Calculated properties

Task: estimate the PBE0 result for Na₂Ba₂BiSb (P-4m2).
Answer: cell volume (12 atoms) 506.2 Å³